First-principles data

When U2RhC2 (space group I4/mmm) is calculated with r2SCAN, the elastic constant (C11) is 233 GPa, the elastic constant (C12) is 151 GPa, the elastic constant (C13) is 91.1 GPa, the elastic constant (C33) is 360 GPa, the elastic constant (C44) is 34.4 GPa and the elastic constant (C66) is 78.9 GPa.

We ran r2SCAN on CaFeIrC2 (space group Cm) and found that its elastic constant (C46) is -40.6 GPa.

We ran r2SCAN on SrCa2Si3O9 (space group P-1) and found that its elastic constant (C11) is 155 GPa, its elastic constant (C12) is 49.3 GPa, its elastic constant (C13) is 41.9 GPa, its elastic constant (C22) is 152 GPa, its elastic constant (C23) is 43.4 GPa and its elastic constant (C33) is 190 GPa.

When KTbGeS4 (space group P21) is calculated with r2SCAN+rVV10 and r2SCAN, the elastic constant (C44) is 10.0 GPa, the elastic constant (C55) is 15.1 GPa, the elastic constant (C66) is 18.1 GPa, the elastic constant (C15) is -9.7 GPa, the elastic constant (C25) is 0.1 GPa and the elastic constant (C35) is 0.6 GPa.

When Gd8Rh5C12 (space group C2/m) is calculated with r2SCAN, the elastic constant (C44) is 55.1 GPa, the elastic constant (C55) is 74.3 GPa, the elastic constant (C66) is 49.6 GPa, the elastic constant (C15) is -26.8 GPa, the elastic constant (C25) is 8.7 GPa and the elastic constant (C35) is -31.6 GPa.

We ran r2SCAN on BaAg2CuV2O8 (space group P-1) and found that its elastic constant (C24) is 17.1 GPa, its elastic constant (C25) is 5.8 GPa, its elastic constant (C26) is -4.0 GPa, its elastic constant (C34) is 4.4 GPa, its elastic constant (C35) is -0.5 GPa and its elastic constant (C36) is 5.9 GPa.

When Li3VO4·8H2O (space group P1) is calculated with r2SCAN+rVV10, the elastic constant (C44) is 13.1 GPa, the elastic constant (C55) is 11.9 GPa, the elastic constant (C66) is 13.2 GPa, the elastic constant (C14) is 1.6 GPa, the elastic constant (C15) is 0.2 GPa and the elastic constant (C16) is 0.3 GPa.

We ran r2SCAN on ordered Hf2.5Zr0.5N2 (space group C2/m) and found that its elastic constant (C46) is -5.7 GPa.

When Rb2Ti4H3F21 (space group P-1) is calculated with r2SCAN, the elastic constant (C44) is 4.9 GPa, the elastic constant (C55) is 10.4 GPa, the elastic constant (C66) is 7.8 GPa, the elastic constant (C14) is 0.3 GPa, the elastic constant (C15) is 0.0 GPa and the elastic constant (C16) is 6.1 GPa.

When YbGaAl (space group P63/mmc) is calculated with r2SCAN, the elastic constant (C11) is 161 GPa, the elastic constant (C12) is 36.0 GPa, the elastic constant (C13) is 38.0 GPa, the elastic constant (C33) is 63.1 GPa and the elastic constant (C44) is 67.9 GPa.

When Mg7NiSi4O16 (space group P-1) is calculated with r2SCAN+U, the elastic constant (C11) is 333 GPa, the elastic constant (C12) is 76.7 GPa, the elastic constant (C13) is 73.7 GPa, the elastic constant (C22) is 239 GPa, the elastic constant (C23) is 75.8 GPa and the elastic constant (C33) is 207 GPa.

We ran r2SCAN on LaAuGe (space group P6_3/mmc) and found that its elastic constant (C11) is 175 GPa, its elastic constant (C12) is 70.8 GPa, its elastic constant (C13) is 55.1 GPa, its elastic constant (C33) is 107 GPa and its elastic constant (C44) is 38.4 GPa.

When C16H10Cl4O6Zn (space group P-1) is calculated with r2SCAN+rVV10, the elastic constant (C11) is 23.4 GPa, the elastic constant (C12) is 9.5 GPa, the elastic constant (C13) is 14.5 GPa, the elastic constant (C22) is 28.4 GPa, the elastic constant (C23) is 9.6 GPa and the elastic constant (C33) is 24.9 GPa.

We ran r2SCAN on CuGa3P2Se2 (space group P-4m2) and found that its elastic constant (C11) is 146 GPa, its elastic constant (C12) is 31.2 GPa, its elastic constant (C13) is 58.9 GPa, its elastic constant (C33) is 116 GPa, its elastic constant (C44) is 53.4 GPa and its elastic constant (C66) is 29.0 GPa.

When Ca2Ni2Zn (space group Immm) is calculated with r2SCAN, the elastic constant (C44) is 26.4 GPa, the elastic constant (C55) is 26.0 GPa and the elastic constant (C66) is 45.5 GPa.

When Ti6SiN4 (space group Cmcm) is calculated with r2SCAN, the elastic constant (C11) is 346 GPa, the elastic constant (C12) is 166 GPa, the elastic constant (C13) is 148 GPa, the elastic constant (C22) is 350 GPa, the elastic constant (C23) is 139 GPa and the elastic constant (C33) is 394 GPa.

When La2MgPt2 (space group P4/mbm) is calculated with r2SCAN, the elastic constant (C11) is 94.4 GPa, the elastic constant (C12) is 65.9 GPa, the elastic constant (C13) is 68.5 GPa, the elastic constant (C33) is 123 GPa, the elastic constant (C44) is 32.1 GPa and the elastic constant (C66) is 33.3 GPa.

We ran r2SCAN on CaLa5In6 (space group Cmmm) and found that its elastic constant (C11) is 93.0 GPa, its elastic constant (C12) is 9.7 GPa, its elastic constant (C13) is 43.8 GPa, its elastic constant (C22) is 95.3 GPa, its elastic constant (C23) is 41.7 GPa and its elastic constant (C33) is 60.9 GPa.

When W2As3 (space group C2/m) is calculated with r2SCAN, the elastic constant (C46) is -9.0 GPa.

When Ba4MgAu3 (space group Pmm2) is calculated with r2SCAN, the elastic constant (C11) is 38.5 GPa, the elastic constant (C12) is 21.9 GPa, the elastic constant (C13) is 19.6 GPa, the elastic constant (C22) is 40.3 GPa, the elastic constant (C23) is 19.4 GPa and the elastic constant (C33) is 29.3 GPa.

We ran r2SCAN on La2CoPtGe4 (space group Amm2) and found that its elastic constant (C11) is 160 GPa, its elastic constant (C12) is 63.7 GPa, its elastic constant (C13) is 73.5 GPa, its elastic constant (C22) is 148 GPa, its elastic constant (C23) is 60.8 GPa and its elastic constant (C33) is 160 GPa.

We ran r2SCAN on Mn5Ir (space group Cmmm) and found that its elastic constant (C11) is 178 GPa, its elastic constant (C12) is 93.3 GPa, its elastic constant (C13) is 55.7 GPa, its elastic constant (C22) is 176 GPa, its elastic constant (C23) is 80.7 GPa and its elastic constant (C33) is 164 GPa.

When ScCu3Ga2 (space group P63/mmc) is calculated with r2SCAN, the elastic constant (C11) is 207 GPa, the elastic constant (C12) is 105 GPa, the elastic constant (C13) is 68.6 GPa, the elastic constant (C33) is 178 GPa and the elastic constant (C44) is 54.4 GPa.

When TbNiAl4 (space group Cmcm) is calculated with r2SCAN, the elastic constant (C11) is 192 GPa, the elastic constant (C12) is 44.9 GPa, the elastic constant (C13) is 77.8 GPa, the elastic constant (C22) is 199 GPa, the elastic constant (C23) is 57.3 GPa and the elastic constant (C33) is 155 GPa.